Simulation summary

At the r2SCAN level, CaCu₄ZnGa₂ (space group R-3m) shows a G of 27.5 GPa, a Young's modulus of 74.1 GPa, a negative ratio of transverse to axial strain of 0.35, a theoretical density of 6.58 g/cc, a bulk modulus of 74.7 GPa and a universal anisotropy index A^U of 3.4.